DFT results

| compound | symmetry | method | result |
|---|---|---|---|
| La2Co5B4 | C2/m | DFT-r2SCAN | spontaneous magnetization 0.34 T; P(E_F) -27 % |
| ScHf2Pd3 | P4/mmm | DFT-r2SCAN | mean Bader effective charge Q_B of Sc 1.58 e; mean Bader effective charge Q_B of Hf 1.63 e; mean Bader effective charge Q_B of Pd -1.61 e |